First-principles data

crystal, symmetry, system, observed, theory, remark, calculated band-gap energy [eV]
W₃MoS₃Se₅, P3m1, -, -, rVV10, -, 0.51
VTi₅Al₂, R3̄m, -, -, BEEF-vdW, -, 0.00
Rb₃Ba₂RhO₆, C2/m, -, -, HSE06, -, 1.50
Ni₂Zn, Immm, -, -, r2SCAN-L, -, 0.00
Mg2Zn3S5, Imm2, -, -, RS-DDH, -, 4.15
Mg₂FeAsO₆, R3, -, -, HSE06, -, 3.68
ScGaO3, C2/m, -, -, PBE0, -, 6.06
Al₂TeSe₄, I4/m, uniaxially strained by -2% along [110], -, GW (G0W0@HSE06), -, 2.74
CsBe₂VF₈, R3̄, -, -, HSE06, -, 3.80
corundum-type titanium(III) oxide, R3̄c, -, "band gap 0.1 eV (corundum, approximate, low-temperature insulating phase)", HSE06, -, 0.42
BaCdCO₃F₂, P6₃/m, -, -, r²SCAN, -, 4.32
Cd₄PTe₂I, Pmn2₁, -, -, r2SCAN+rVV10, -, 1.32
YRh₂Sn, I4/mmm, "(100) surface, d_slab = 11.1 Å", -, PBEsol, -, 0.00
BaPb₂₆Se₂₇, Fm3̄m, -, -, HSEsol, -, 0.73
TlLaSe₂, R3̄m, -, -, HSE06, -, 2.20
Au3InSnBi, R3, +3.6% shear strain between [11-20] and [1-100], -, optB88-vdW, -, 0.00
Li₄MnF₇, P1̄, -, -, HSE06, -, 3.76
GeSe2, Fdd2, -, "GeSe2 (amorphous, glass): optical gap 2.24 eV (approximate)", HSE06, -, 2.48
InSc₃N₄, R3m, biaxially strained by +1.2% in the (0001) plane, -, HSE06, -, 2.78
SrSe3, Aea2, -, -, HSE06, -, 1.08
thortveitite-type Sc2Ge2O7, C2/m, -, -, HSE06, -, 6.33
CoNi5S8, F-43m, +0.8% uniaxial strain along [110], -, PBEsol, -, 0.00
Au2Al, P63/mmc, -, "Au2Al (phase not stated): band gap 0 eV (metallic, no gap)", HSE06, doubtful: it relaxed to a cell whose proportions differ from the given one's by over 8%, 0.00
Cs2Li2SnBr6, C2/m, -, -, HSE06, -, 3.69
SrScAgSSe₂, Cmcm, -, -, HSE06, -, 1.93
CuC₄N₆, P4₂/mnm, -, -, HSEsol, -, 3.42
Au₃SbO₄, I4̄2m, -, -, r²SCAN, -, 0.00
PaNpO4, P4/mmm, -, -, HSE06, -, 0.27
ZrWRe₂N₆, Amm2, -, -, HSE06, -, 0.41
GaAl₂NP₂, P3m1, biaxially strained by -1% in the (0001) plane, -, r2SCANh, -, 0.95
Ge₂ICl₃, C2/m, -, -, r2SCAN+rVV10, -, 2.55
ZrSnPt₃Se₁₀, P3m1, biaxially strained by +1.6% in the (0001) plane, -, HSE06+D3(BJ), -, 0.00